DFT results

formula; space group; method; orientationally averaged refractive index in the long-wavelength limit
Na2Be2PAs; P-6m2; DFT-PBEsol; 2.818